Crystal	Symmetry	Case	Functional	Lattice thermal conductivity along c at 300 K by the Boltzmann equation in r2SCAN+U [W/(m K)]
cesium trivanadate	P2₁/m, No. 11	temperature: 300	r2SCAN+U	0.83